Q: What does DFT (r2SCAN) give for the Sc3Si5/germanium(111) metal-semiconductor junction?
A: The interface energy is 0.30 J/m².

Q: What does DFT (r2SCAN) give for Ru2Si on BP(001)?
A: The interface energy is 1.29 J/m².